At the r2SCAN level, Zr6MoZn5 (Cmmm) shows a hull distance of 0.0 meV/atom, an energy of cohesion of 4.21 eV atom⁻¹, a DOS at E_F of 0.66 per eV per atom, a γ_band of 18.7 mJ/(mol K²) and a ρ_calc of 7.27 g cm⁻³. According to PBEsol+DMFT, TaNb2Mo3 (P2/m) ((001) biaxial strain, ε = -1.5%) has a linear specific heat coefficient γ of 9.402 mJ/(mol K²). According to r2SCAN, Ni2IrGa (F-43m) has a hull distance of 67 meV/atom, an energy of cohesion of 5.01 eV atom⁻¹, a DOS at E_F of 1.26 per eV per atom, a γ_band of 11.84 mJ/(mol K²), a ρ_calc of 12.77 g cm⁻³ and a formation energy E_f calculated with spin–orbit coupling (SOC) of -0.189 eV atom⁻¹. According to r2SCAN, GdNi2As2 (I4/mmm) has a hull distance of 44 meV/atom, an energy of cohesion of 4.64 eV atom⁻¹, a DOS at E_F of 0.34 per eV per atom, a γ_band of 4.05 mJ/(mol K²) and a ρ_calc of 8.77 g cm⁻³.